Simulation summary

DFT (r2SCAN) predicts that SrPd4SnP2 (P4/mmm) has an EFG Vzz (Sr) of -2.69 ×10²¹ V/m², an EFG asymmetry (Sr) of 0.00, a modulus of the strontium nuclear quadrupole coupling e²Qq/h of 19.8 MHz, a highest Sr NQR frequency of 3.31 MHz, an EFG Vzz (Sn) of 1.08 ×10²¹ V/m² and an EFG asymmetry (Sn) of 0.00.
r²SCAN+U+rVV10 predicts that C7H9CoNO7 (P-1) has an EFG Vzz (N) of -7.00 ×10²¹ V/m², an EFG asymmetry (N) of 0.16, a modulus of the nitrogen nuclear quadrupole coupling e²Qq/h of 3.46 MHz, a highest N NQR frequency of 2.73 MHz, an EFG Vzz (Co) of -10.3 ×10²¹ V/m² and an EFG asymmetry (Co) of 0.97.
DFT (r2SCAN) predicts that Zr4In3Al (P4/mmm) has an EFG Vzz (Al) of -2.92 ×10²¹ V/m², an EFG asymmetry (Al) of 0.00, a modulus of the aluminum nuclear quadrupole coupling e²Qq/h of 10.3 MHz and a highest Al NQR frequency of 3.10 MHz.
DFT (r2SCAN) gives Na2C2O4 (P21/c) an EFG Vzz (Na) of 0.98 ×10²¹ V/m², an EFG asymmetry (Na) of 0.83, a modulus of the sodium nuclear quadrupole coupling e²Qq/h of 2.47 MHz, a highest Na NQR frequency of 1.37 MHz, an EFG Vzz (C) of 3.93 ×10²¹ V/m² and an EFG asymmetry (C) of 0.22.
DFT (r2SCAN) gives Sc4TaRu5 (P4/mmm) an EFG Vzz (Ta) of 0.69 ×10²¹ V/m², an EFG asymmetry (Ta) of 0.00, a modulus of the tantalum nuclear quadrupole coupling e²Qq/h of 53.2 MHz and a highest Ta NQR frequency of 11.4 MHz.
DFT (r2SCAN) predicts that Ni3Ir2Cu (Fddd) has an EFG Vzz (Cu) of 0.81 ×10²¹ V/m², an EFG asymmetry (Cu) of 0.73, a modulus of the copper nuclear quadrupole coupling e²Qq/h of 4.33 MHz and a highest Cu NQR frequency of 2.35 MHz.
DFT (r2SCAN) predicts that YBi2O4Se (P4/mmm) has an EFG Vzz (O) of -6.83 ×10²¹ V/m², an EFG asymmetry (O) of 0.87, a modulus of the oxygen nuclear quadrupole coupling e²Qq/h of 4.23 MHz, a highest O NQR frequency of 1.14 MHz, an EFG Vzz (Se) of -27.9 ×10²¹ V/m² and an EFG asymmetry (Se) of 0.00.
DFT (r2SCAN) gives Sr2LaAg6 (P6/mmm) an EFG Vzz (Sr) of 0.97 ×10²¹ V/m², an EFG asymmetry (Sr) of 0.00, a modulus of the strontium nuclear quadrupole coupling e²Qq/h of 7.15 MHz, a highest Sr NQR frequency of 1.19 MHz, an EFG Vzz (La) of -2.84 ×10²¹ V/m² and an EFG asymmetry (La) of 0.00.
r²SCAN+U+rVV10 predicts that SrFe3Cl12 (R3c) has an EFG Vzz (Sr) of -2.01 ×10²¹ V/m², an EFG asymmetry (Sr) of 0.00, a modulus of the strontium nuclear quadrupole coupling e²Qq/h of 14.8 MHz, a highest Sr NQR frequency of 2.47 MHz, an EFG Vzz (Fe) of -3.14 ×10²¹ V/m² and an EFG asymmetry (Fe) of 0.44.
DFT (r2SCAN) gives Y3Rh3InSn2 (Amm2) an EFG Vzz (In) of -1.87 ×10²¹ V/m², an EFG asymmetry (In) of 0.89, a modulus of the indium nuclear quadrupole coupling e²Qq/h of 34.8 MHz, a highest In NQR frequency of 5.42 MHz, an EFG Vzz (Sn) of -4.91 ×10²¹ V/m² and an EFG asymmetry (Sn) of 0.65.
DFT (r2SCAN) gives HfZr3C4 (Pm-3m) an EFG Vzz (Hf) of 0.00 ×10²¹ V/m², an EFG Vzz (Zr) of -0.17 ×10²¹ V/m², an EFG asymmetry (Zr) of 0.00, a modulus of the zirconium nuclear quadrupole coupling e²Qq/h of 0.711 MHz and a highest Zr NQR frequency of 0.213 MHz.
DFT (r2SCAN) gives Mg4CoIn (Immm) an EFG Vzz (Co) of 2.24 ×10²¹ V/m², an EFG asymmetry (Co) of 0.21, a modulus of the cobalt nuclear quadrupole coupling e²Qq/h of 22.8 MHz, a highest Co NQR frequency of 4.85 MHz, an EFG Vzz (In) of 6.66 ×10²¹ V/m² and an EFG asymmetry (In) of 0.65.
DFT (r2SCAN) predicts that HfRh5As (P4/mmm) has an EFG Vzz (Hf) of -5.26 ×10²¹ V/m², an EFG asymmetry (Hf) of 0.00, a modulus of the hafnium nuclear quadrupole coupling e²Qq/h of 428 MHz, a highest Hf NQR frequency of 91.8 MHz, an EFG Vzz (As) of 5.07 ×10²¹ V/m² and an EFG asymmetry (As) of 0.00.
DFT (r2SCAN) gives Sc2MgAu (P4/mmm) an EFG Vzz (Sc) of 0.78 ×10²¹ V/m², an EFG asymmetry (Sc) of 0.00, a modulus of the scandium nuclear quadrupole coupling e²Qq/h of 4.17 MHz, a highest Sc NQR frequency of 0.894 MHz, an EFG Vzz (Mg) of 1.07 ×10²¹ V/m² and an EFG asymmetry (Mg) of 0.00.
DFT (r2SCAN) gives Ni6RuPt5 (Immm) an EFG Vzz (Ru) of 2.49 ×10²¹ V/m², a modulus of the ruthenium nuclear quadrupole coupling e²Qq/h of 27.7 MHz and a highest Ru NQR frequency of 8.29 MHz.
DFT (r2SCAN) gives V2Ir3Al (P4/mmm) an EFG Vzz (V) of 0.82 ×10²¹ V/m², an EFG asymmetry (V) of 0.42, a modulus of the vanadium nuclear quadrupole coupling e²Qq/h of 1.03 MHz, a highest V NQR frequency of 0.216 MHz, an EFG Vzz (Al) of -0.42 ×10²¹ V/m² and an EFG asymmetry (Al) of 0.06.
r²SCAN+rVV10 gives Mg2P2Se6 (R-3) an EFG Vzz (Se) of 47.0 ×10²¹ V/m² and an EFG asymmetry (Se) of 0.09.
DFT (r2SCAN) predicts that SrCo2Ge2 (I4/mmm) has an EFG Vzz (Sr) of -3.49 ×10²¹ V/m², an EFG asymmetry (Sr) of 0.20, a modulus of the strontium nuclear quadrupole coupling e²Qq/h of 25.8 MHz, a highest Sr NQR frequency of 4.28 MHz, an EFG Vzz (Co) of 2.15 ×10²¹ V/m² and an EFG asymmetry (Co) of 0.20.
DFT (r2SCAN) gives Na2Ba6Nb2O9(PO4)2 (P-3m1) an EFG Vzz (Na) of -0.22 ×10²¹ V/m², an EFG asymmetry (Na) of 0.00, a modulus of the sodium nuclear quadrupole coupling e²Qq/h of 0.559 MHz, a highest Na NQR frequency of 0.279 MHz, an EFG Vzz (Nb) of -1.22 ×10²¹ V/m² and an EFG asymmetry (Nb) of 0.00.
DFT (r2SCAN) predicts that La4Sn5Ge2 (P2/m) has an EFG Vzz (Ge) of -10.3 ×10²¹ V/m², an EFG asymmetry (Ge) of 0.28, a modulus of the germanium nuclear quadrupole coupling e²Qq/h of 48.9 MHz and a highest Ge NQR frequency of 8.10 MHz.
DFT (r2SCAN) predicts that Hf2Zr2Co2In5 (P2/m) has an EFG Vzz (Hf) of -13.4 ×10²¹ V/m², an EFG asymmetry (Hf) of 0.73, a modulus of the hafnium nuclear quadrupole coupling e²Qq/h of 1095 MHz, a highest Hf NQR frequency of 221 MHz, an EFG Vzz (Zr) of -6.01 ×10²¹ V/m² and an EFG asymmetry (Zr) of 1.
DFT (r2SCAN) gives LaCo3SiB (P6/mmm) an EFG Vzz (Co) of 1.11 ×10²¹ V/m², an EFG asymmetry (Co) of 0.47, a modulus of the cobalt nuclear quadrupole coupling e²Qq/h of 11.3 MHz, a highest Co NQR frequency of 2.36 MHz, an EFG Vzz (Si) of -3.62 ×10²¹ V/m² and an EFG asymmetry (Si) of 0.00.
DFT (r2SCAN) predicts that La2TiPdAs2O2 (P-4m2) has an EFG Vzz (La) of 6.74 ×10²¹ V/m², an EFG asymmetry (La) of 0.41, a modulus of the lanthanum nuclear quadrupole coupling e²Qq/h of 33.6 MHz, a highest La NQR frequency of 7.07 MHz, an EFG Vzz (Ti) of 3.43 ×10²¹ V/m² and an EFG asymmetry (Ti) of 0.00.
r²SCAN+U predicts that SrNi(PO4)2 (C2/m) has an EFG Vzz (Sr) of -8.84 ×10²¹ V/m², an EFG asymmetry (Sr) of 0.12, a modulus of the strontium nuclear quadrupole coupling e²Qq/h of 65.2 MHz, a highest Sr NQR frequency of 10.9 MHz, an EFG Vzz (Ni) of 1.00 ×10²¹ V/m² and an EFG asymmetry (Ni) of 0.81.